Computed values

With r2SCAN, we obtain for Sc4Ru2CuSn in R-3m a states at the Fermi level per eV per atom of its element (Sc 3d) of 0.46, a states at the Fermi level per eV per atom of its element (Ru 4d) of 0.63, a states at the Fermi level per eV per atom of its element (Cu 3d) of 0.17, a states at the Fermi level per eV per atom of its element (Sn 5s) of 0.092 and a states at the Fermi level per eV per atom of its element (Sn 5p) of 0.25.